Q: What does GGA-PBEsol give for CaMnSe₂O₈ in C2/m, monoclinic?
A: The unit cell volume is 336.2 Å³ and the number of atoms in the cell is 24.

Task: estimate the PET-MAD-S 1.6 (machine-learned potential) result for BaMgSe₂ in R3m, rhombohedral.
Answer: conventional cell volume (hexagonal axes, 12 atoms) 330.3 Å³

Q: What does r²SCAN+U give for CuAuF6 in P21/c?
A: The unit-cell volume (16 atoms) is 212.8 Å³.

Q: What does PBE+U give for Mn₄O₃F₅ in Imm2, orthorhombic?
A: The unit-cell volume is 290.4 Å³ and the number of atoms in the cell is 24.

Q: What does PET-OMAD-S (machine-learned potential) give for Cd8STe7 in Pmmm?
A: The unit cell volume is 417.5 Å³ and the number of atoms in the cell is 16.

Task: estimate the HSE result for CsNa₂AuS₂ in I4mm, tetragonal.
Answer: cell volume V (12 atoms) 362.6 Å³

Task: estimate the HSEsol result for Zn₃Al₂Te₆ in C2, monoclinic.
Answer: cell volume (22 atoms) 641.5 Å³

Task: estimate the r²SCAN result for PbHg₂F₆ in Cmce, orthorhombic.
Answer: conventional cell volume 552.6 Å³ and number of atoms in the cell 36

Task: estimate the GGA-PBEsol result for Al₂AsSb in P3m1, trigonal (remark: doubtful).
Answer: volume of the unit cell 312.4 Å³ and number of formula units Z 3

Task: estimate the optB88-vdW result for PbB₄O₇ in Pmn2₁, orthorhombic.
Answer: cell volume V (Z = 2) 208.8 Å³

Q: What does PET-MAD-S 1.6 (machine-learned potential) give for Mg₅HgS₃Te₃ in P3m1, trigonal?
A: The volume of the unit cell (12 atoms) is 341.2 Å³.

Task: estimate the EAM (force field) result for Mg7Ti in P-6m2.
Answer: volume of the conventional unit cell (8 atoms) 173.7 Å³ and volume per atom 21.71 Å³

Q: What does r²SCAN give for BaFeNiSb2 in I-4m2?
A: The volume of the unit cell is 243.2 Å³ and the number of formula units Z is 2.

Task: estimate the GGA-PBE result for Mo₄AlCP₂ in P-3m1, trigonal.
Answer: unit-cell volume (8 atoms) 113.0 Å³

Q: What does optB88-vdW give for Ga2NP in P3m1?
A: The volume of the unit cell is 65.33 Å³ and the number of atoms in the cell is 4.

Q: What does r²SCAN give for W4IrB4 in C2/m?
A: The unit cell volume (18 atoms) is 196.4 Å³.

Task: estimate the r²SCAN0+SOC result for HP-Bi₂O₃.
Answer: conventional cell volume 320.3 Å³ and number of atoms in the cell 20

Q: What does r²SCAN give for BaLa2MnS5 in I4/mcm?
A: The unit cell volume is 889.2 Å³ and the number of formula units Z is 4.

Q: What does r²SCAN+rVV10 give for BeB₂ in F-43m, cubic?
A: The volume of the unit cell (12 atoms) is 79.80 Å³.

Q: What does r²SCAN give for PdRh2Se4 in C2/m?
A: The unit cell volume is 270.1 Å³ and the number of atoms in the cell is 14.

Task: estimate the r²SCAN result for K₂Cu₂SiC₃ in I4mm, tetragonal.
Answer: cell volume (Z = 2) 410.0 Å³ and volume per atom 25.63 Å³

Task: estimate the r²SCAN+rVV10 result for CsPbPuI₆ in P312, trigonal.
Answer: unit cell volume (9 atoms) 456.0 Å³

Task: estimate the GGA-PBEsol result for In₃Ga₄SbAs₆ in R3m, rhombohedral.
Answer: unit cell volume (hexagonal axes, 42 atoms) 1088 Å³ and volume per atom 25.90 Å³

Q: What does GGA-PBEsol give for InGa₅N₆ in P31m, trigonal?
A: The unit cell volume (Z = 1) is 143.7 Å³.